Ba2BiZnS5 (Cmc21) / DFT-HSE06 / calculated bandgap 0.0 eV
trigonal NaLi2LaP2 (P-3m1, #164) / r2SCAN shifted to the HSE06 gap / calculated offset of the absorption onset above the band gap 0.53 eV / photon energy hν at the 10 per micron onset of direct absorption 2.02 eV / α_dir(589 nm) 14 per μm / maximum theoretical PV efficiency for a 0.5-micrometer-thick absorber (direct absorption only) 17.5 %
4H-SiC / DFT-PBEsol / lowest optical-branch frequency at the BZ center (negative for an imaginary mode) 188.2 1/cm / direction-averaged lattice contribution to the thermal conductivity at room temperature 414.3 W/mK / basal-plane (⊥ c) lattice thermal conductivity at room temperature 443.9 W/mK / lattice thermal conductivity parallel to c (300 K) 355.1 W/mK / isotropic average of the lattice thermal conductivity tensor at room temperature in the absence of isotopic disorder 467.0 W/mK [lab value: thermal conductivity 4.9 W/(cm K), or 490 W/(m K) (4H, very high purity, lightly n-type), thermal conductivity 4.8 W/(cm K), or 480 W/(m K) (4H, single crystal, 5e+15 carriers per cm³, in the basal plane, 298 K, n-type, steady-state temperature difference), thermal conductivity 345 W/(m K) (4H, single crystal, along c, 300 K, semi-insulating)]
tetragonal YTe2 (P4/nmm, #129) / r2SCAN+rVV10 / real part of the dielectric constant at a wavelength of 633 nm 5.4 / ε_2 at 633 nm 4.2
tetragonal In (I4/mmm, #139), +1% [001] uniaxial strain / DFT-r2SCAN / cell length a 3.277 angstrom / cell length c 4.887 angstrom / ρ 7.265 g/cm³ / mean nearest-neighbour distance 3.277 angstrom / d_min(In–first shell) 3.277 angstrom / longest center-to-vertex distance in the In coordination polyhedron 3.368 angstrom [lab value: unstrained In (face-centred tetragonal, I4/mmm): a = 4.594 Å (face-centred tetragonal cell), density 7.31 g/cm³ (293 K)]
monoclinic ZrMo2O8 (C2/c, #15), under uniaxial strain of -2.25% in the [001] direction, other dimensions fixed / DFT-r2SCAN / calculated min. direct gap 3.465 eV
NiNb2O6 (P-1) / r2SCAN+U / paramagnetic Curie–Weiss temperature 10 K
BaMnS2 (Cmcm), (100) surface, ending in BaMnS2 over BaMnS2, from the bulk band edges / DFT-HSE06 / surface electron affinity 2.4 eV
hexagonal CrIr (P-6m2, #187), (11-20)-oriented surface, 6.6 Å thick / DFT-HSE06 / E_vac − E_F 4.6 eV
rhombohedral Sc2Zr2Rh3 (R-3m, #166) / DFT-r2SCAN / volume-specific absorption cross-section σ_abs/V of a small sphere in H₂O (400–700 nm) 15 μm²/μm³ / volume-specific absorption cross-section σ_abs/V of a small sphere in H₂O (700–1350 nm) 5.4 μm²/μm³
In8P7Sb (P-4m2) / PET-OMAD-S (machine-learned potential) / bulk modulus B 61 GPa
rhombohedral NaNbN2 (R32, #155), point defect He(i) / DFT-r2SCAN / interstitial helium binding energy -0.06 eV / volume change on inserting one He atom 1.0 Å^3 / change in total magnetic moment of the cell on adding one He atom 0.00 μ_B